Formula, Symmetry, Method, Energy relative to the Fmmm structure [meV/atom]
trigonal Cr2Fe, "P-3m1, trigonal", PET-OMat-S (machine-learned potential), 51.67